r2SCAN+rVV10 predicts that orthorhombic Cs2Th2Se5 in Cmce has an E above hull of 0.0 meV atom⁻¹, an E_coh of 5.00 eV atom⁻¹, a ρ_calc of 6.42 g cm⁻³ and a formation energy with SOC of -1.917 eV atom⁻¹.

r2SCAN gives Sr3Ca3Zn4 in Amm2 an unscreened plasma energy of the conduction electrons of 3.23 eV, a smallest eigenvalue of the unscreened plasma frequency tensor of 3.06 eV, a lowest plasmon frequency of 3.25 eV, a width Δ(ħω) of the transparency band above the plasmon of 0.00 eV, a −Re(ε)/Im(ε) at a wavelength of 633 nm of 1.6 and a solar absorptance αs (opaque) of 26 %.

HSE06 gives hexagonal Nb3VS6 in P6322 a calculated minimum vertical gap between the valence and conduction bands of 0.17 eV.

BLYP gives AuRhO2 in R-3m an enthalpy of formation of -0.6 eV atom⁻¹.

HSE06+D3 predicts that rhombohedral Sn2Te3 in R-3m (remark: without scattering by electrons; metallic, and in good metals electrons carry most of the heat; the lattice part leaves out scattering by electrons, so may be too high) has a lattice thermal conductivity κa at 300 K (Boltzmann transport, HSE06 hybrid functional) of 2.65 W/mK, a κL along b at 300 K (BTE, HSE06) of 2.65 W/mK, a c-axis lattice thermal conductivity at 300 K from the Boltzmann transport equation with HSE06 of 1.82 W/mK, a lattice contribution to the thermal conductivity at 300 K, maximum over all directions (Boltzmann transport, HSE06) of 2.65 W/mK and an orientation-averaged phonon thermal conductivity at 300 K excluding phonon-isotope scattering (BTE with the HSE06 hybrid functional) of 2.41 W/mK.

r2SCAN+U gives orthorhombic GdFeO3 a modulus of elasticity in shear of 87.8 GPa, an E-modulus of 228 GPa, a Poisson's ratio (μ) of 0.30, a ρ_calc of 7.51 g cm⁻³, a K of 191 GPa and an elastic anisotropy index Aᵁ of 0.12. In experiments on GdFeO3 (Pnma), the density is 7.531 g/cm³ (perovskite, from unit-cell volume) and the bulk modulus is 182 GPa (GdFeO3-type perovskite, isothermal, from high-pressure compression).

SevenNet-l3i5 (machine-learned potential) gives cubic W3Ru in Pm-3m an enthalpy of formation of 0.2 eV atom⁻¹.

r2SCAN with HSE06 band edges gives the point defect V_{Pb} in orthorhombic PbB4O7 in Pmn21 a ZPL energy for electron capture by the -1 charge state of 4.39 eV, a Franck-Condon shift dFC for capture of an electron by a center of charge -1 of 1.62 eV, an average vibrational quantum for electron capture by a centre of charge -1 of 109 meV, a classical energy barrier to non-radiative electron capture by the defect in charge state -1 of 1.19 eV, a PL peak position for radiative electron capture by the -1 charge state of 2.77 eV and a full width at half maximum of the emission band at 300 K for electron capture at charge -1 of 1.00 eV.

r2SCAN gives Li2BrCl in P3m1 an enthalpy of formation of -1.9 eV atom⁻¹.

r2SCAN+rVV10 with HSE06 band edges predicts that the XeF4(100) (P21/c)/ZnO(0001)A (P63mc) interface has a valence-band edge of XeF4 above that of ZnO of -1.27 eV and a conduction-band edge of XeF4 above that of ZnO of 0.854 eV.

r2SCAN gives the (210) surface of orthorhombic ZrVP in Pnma (P termination above Zr) a work function φ of 3.9 eV.

HSE06 predicts that an Al_{Ge}-Ga_{Ge} pair in tetragonal GeO2 (remark: the host may rearrange around Al_Ge–Ga_Ge(+1)) has an ε(0/1+) − Ev of 0.02 eV and an Ec − ε(0/1+) of 3.71 eV.

r2SCAN gives hexagonal Al5C3N in P63/mmc (for T = 600 K) a 50% thermal conductivity accumulation frequency at 100 nm grain size of 215 cm^-1 and a 90% thermal conductivity accumulation frequency at 100 nm grain size of 459 cm^-1.

r2SCAN predicts that L21 TiCo2Ga ((001)-plane biaxial strain: +4.5%) has an average DOS within approximately ±0.2 eV of the Fermi level of 0.379 states/eV per atom, an avg. Fermi velocity vF of 3.257 10⁵ m/s, a degree of spin polarisation around EF of 77.01 %, a maximum spin magnetic moment on a single atom of 0.820 Bohr magnetons, an energy relative to the unstrained structure of 41.33 meV atom⁻¹ and an average in-plane stress (tensile positive) of 11.42 GPa.

AMSET without the carriers' screening of phonons (r2SCAN's bands fitted to HSE06's, without spin-orbit coupling) predicts that hexagonal InTe in P63/mmc (temperature: 600, bands: hse06, carriers: holes, doping: 19) has a Fröhlich scattering fraction for holes in the impurity-free crystal at 600 K of 87 %, a hole POP scattering rate at 600 K (undoped crystal) of 73.7 per ps and a thermoelectric power from AMSET for 10¹⁹ holes/cm³ at 600 K of 289 μV K⁻¹.

r2SCAN+rVV10 with HSE06 band edges predicts that MgAl2Se4 on MoTeS has a conduction-band edge of MgAl2Se4 above that of MoTeS of 1.433 eV.